DFT results

[r2SCAN meta-GGA] NiPtScSn (F-43m): absorption of a small sphere in water (400 to 700 nm) = 17 μm²/μm³, absorption of a small sphere in water (700 to 1350 nm) = 7.2 μm²/μm³
[r2SCAN meta-GGA] IrAgZn6 (Pmm2): absorption of a small sphere in water (400 to 700 nm) = 17 μm²/μm³, absorption of a small sphere in water (700 to 1350 nm) = 4.1 μm²/μm³
[r2SCAN meta-GGA] AgPdTe (F-43m): absorption of a small sphere in water (400 to 700 nm) = 14 μm²/μm³, absorption of a small sphere in water (700 to 1350 nm) = 17 μm²/μm³
[r2SCAN meta-GGA] AsPd8Ti2 (Immm): absorption of a small sphere in water (400 to 700 nm) = 10 μm²/μm³, absorption of a small sphere in water (700 to 1350 nm) = 3.2 μm²/μm³
[r2SCAN meta-GGA] AgGa3Sr (I-4m2): absorption of a small sphere in water (400 to 700 nm) = 14 μm²/μm³, absorption of a small sphere in water (700 to 1350 nm) = 7.4 μm²/μm³
[r2SCAN meta-GGA] Al2BaMg3 (C2/m): absorption of a small sphere in water (400 to 700 nm) = 14 μm²/μm³, absorption of a small sphere in water (700 to 1350 nm) = 5.4 μm²/μm³
[r²SCAN+rVV10] Y4BiS2 (Cmcm): absorption of a small sphere in water (400 to 700 nm) = 23 μm²/μm³, absorption of a small sphere in water (700 to 1350 nm) = 8.1 μm²/μm³
[r2SCAN meta-GGA] Al2HfNi (P4/mmm): absorption of a small sphere in water (400 to 700 nm) = 16 μm²/μm³, absorption of a small sphere in water (700 to 1350 nm) = 5.5 μm²/μm³
[r2SCAN meta-GGA] CaAu3Bi (Cmcm): absorption of a small sphere in water (400 to 700 nm) = 22 μm²/μm³, absorption of a small sphere in water (700 to 1350 nm) = 4.8 μm²/μm³
[r2SCAN meta-GGA] AlCuZn2 (Pmmn): absorption of a small sphere in water (400 to 700 nm) = 6.0 μm²/μm³, absorption of a small sphere in water (700 to 1350 nm) = 3.4 μm²/μm³
[r2SCAN meta-GGA] Ga2PtSc8 (C2/m): absorption of a small sphere in water (400 to 700 nm) = 21 μm²/μm³, absorption of a small sphere in water (700 to 1350 nm) = 5.2 μm²/μm³
[r2SCAN meta-GGA] Al3Mo2Ti4 (C2/m): absorption of a small sphere in water (400 to 700 nm) = 12 μm²/μm³, absorption of a small sphere in water (700 to 1350 nm) = 4.2 μm²/μm³
[r2SCAN meta-GGA] Ge2Sc6Se3Sn (C2/m): absorption of a small sphere in water (400 to 700 nm) = 17 μm²/μm³, absorption of a small sphere in water (700 to 1350 nm) = 5.9 μm²/μm³
[r2SCAN meta-GGA] AuCHf2Ti (P4/mmm): absorption of a small sphere in water (400 to 700 nm) = 12 μm²/μm³, absorption of a small sphere in water (700 to 1350 nm) = 4.0 μm²/μm³
[r2SCAN meta-GGA] HfMg (P4/nmm): absorption of a small sphere in water (400 to 700 nm) = 12 μm²/μm³, absorption of a small sphere in water (700 to 1350 nm) = 3.7 μm²/μm³
[r2SCAN meta-GGA] Mg3PdY3Zn2 (P-62m): absorption of a small sphere in water (400 to 700 nm) = 27 μm²/μm³, absorption of a small sphere in water (700 to 1350 nm) = 6.2 μm²/μm³
[r²SCAN+rVV10] CaLa6Se8 (Fm-3m): absorption of a small sphere in water (400 to 700 nm) = 8.6 μm²/μm³, absorption of a small sphere in water (700 to 1350 nm) = 27 μm²/μm³
[r2SCAN meta-GGA] CuHf3Pt2Zn3 (P-62m): absorption of a small sphere in water (400 to 700 nm) = 15 μm²/μm³, absorption of a small sphere in water (700 to 1350 nm) = 4.8 μm²/μm³
[r2SCAN meta-GGA] Ag2Al3Zn2 (P2_1/c): absorption of a small sphere in water (400 to 700 nm) = 7.9 μm²/μm³, absorption of a small sphere in water (700 to 1350 nm) = 2.1 μm²/μm³
[r2SCAN meta-GGA] AuGe (P63/mmc): absorption of a small sphere in water (400 to 700 nm) = 12 μm²/μm³, absorption of a small sphere in water (700 to 1350 nm) = 2.8 μm²/μm³
[r2SCAN meta-GGA] Sc3MgPt2 (Pmc21): absorption of a small sphere in water (400 to 700 nm) = 21 μm²/μm³, absorption of a small sphere in water (700 to 1350 nm) = 6.3 μm²/μm³
[r2SCAN meta-GGA] CaMgZn11 (C2/m): absorption of a small sphere in water (400 to 700 nm) = 8.5 μm²/μm³, absorption of a small sphere in water (700 to 1350 nm) = 2.6 μm²/μm³
[r2SCAN meta-GGA] Fr2TaPo3O12 (R-3m): absorption of a small sphere in water (400 to 700 nm) = 11 μm²/μm³, absorption of a small sphere in water (700 to 1350 nm) = 6.3 μm²/μm³
[r2SCAN meta-GGA] Hf2Rh2Zr3 (C2/m): absorption of a small sphere in water (400 to 700 nm) = 15 μm²/μm³, absorption of a small sphere in water (700 to 1350 nm) = 4.8 μm²/μm³
[r2SCAN meta-GGA] La15Mg4Al (P4/mmm): absorption of a small sphere in water (400 to 700 nm) = 15 μm²/μm³, absorption of a small sphere in water (700 to 1350 nm) = 3.6 μm²/μm³
[r²SCAN+rVV10] Bi3RhTe (P2_1/m): absorption of a small sphere in water (400 to 700 nm) = 11 μm²/μm³, absorption of a small sphere in water (700 to 1350 nm) = 4.3 μm²/μm³
[r2SCAN meta-GGA] CaIn4Pt (Cmcm): absorption of a small sphere in water (400 to 700 nm) = 15 μm²/μm³, absorption of a small sphere in water (700 to 1350 nm) = 4.2 μm²/μm³
[r2SCAN meta-GGA] Al9Co2Sr (I4_1/amd): absorption of a small sphere in water (400 to 700 nm) = 11 μm²/μm³, absorption of a small sphere in water (700 to 1350 nm) = 3.9 μm²/μm³
[r2SCAN meta-GGA] CoEuH6La (F-43m): absorption of a small sphere in water (400 to 700 nm) = 14 μm²/μm³, absorption of a small sphere in water (700 to 1350 nm) = 7.3 μm²/μm³
[r2SCAN meta-GGA] Ag4Ga5Mg2 (Immm): absorption of a small sphere in water (400 to 700 nm) = 9.2 μm²/μm³, absorption of a small sphere in water (700 to 1350 nm) = 2.9 μm²/μm³
[r2SCAN meta-GGA] Ge4Hf2Ni4Sc (Immm): absorption of a small sphere in water (400 to 700 nm) = 12 μm²/μm³, absorption of a small sphere in water (700 to 1350 nm) = 4.1 μm²/μm³
[r2SCAN meta-GGA] A15 Nb3Te: absorption of a small sphere in water (400 to 700 nm) = 8.7 μm²/μm³, absorption of a small sphere in water (700 to 1350 nm) = 3.0 μm²/μm³